DFT results

Calculations on Sb3AsO2S4 (space group P-1) with r2SCAN+D4 yield a splitting between the spin-up and spin-down valence band maxima of 0.00 eV.

Calculations on Zn2SeS (space group P-4m2) with a calculation of effective masses (r2SCAN on HSE06's structure, without spin-orbit coupling) yield a splitting between the spin-up and spin-down valence band maxima of 0.00 eV.